Computed values

scandium sesquiselenide in Immm was studied in r2SCAN + SOC, where its VB split-off energy equals 0.43 eV, its spin-splitting energy ΔE (VB) equals 0.00 meV, its valence-band spin-splitting strength α$_{v}$ equals 0.00 eV Å, its conduction-band spin splitting equals 0.00 meV and its conduction band spin splitting parameter α$_{c}$ equals 0.00 eV Å.
Within r2SCAN + SOC, Rb3BrCl2 in Immm is found to have a VB split-off energy of 0.37 eV, a spin-splitting energy ΔE (VB) of 0.00 meV, a valence-band spin-splitting strength α$_{v}$ of 0.00 eV Å, a conduction-band spin splitting of 0.00 meV and a conduction band spin splitting parameter α$_{c}$ of 0.00 eV Å.